Q: What does r²SCAN give for monoclinic ordered In0.5Ga0.25Al0.25P (Cm) ((100) plane strained biaxially by -1.2%)?
A: The wavenumber of the lowest-lying optical phonon at the Brillouin zone centre (negative if imaginary) is 63.68 cm⁻¹, the mean electronic dielectric constant ε∞ is 8.871 and the polarization-averaged long-wavelength refractive index is 2.978.